Calculated properties

Na2U2O7 (C2/m) / HSE06 hybrid DFT / theoretical smallest valence-to-conduction band separation at the same k-point 3.72 eV
Sn₃Se₄ (#166), temp. 300 K / r2SCAN+rVV10 / median group velocity of heat-carrying phonons along the direction of highest thermal conductivity 1.3 km/s / median lifetime of the phonons responsible for heat conduction along the easiest heat-flow direction 7.9 ps
Al4Cr2O9 (P-3c1), (0001) surface, ending in Al over 3 O, from the bulk band edges / HSE06 hybrid DFT / conduction band minimum below the vacuum level 1.52 eV
Ta₄Au (#69) / DFT-LDA / theoretical energy band gap 0.00 eV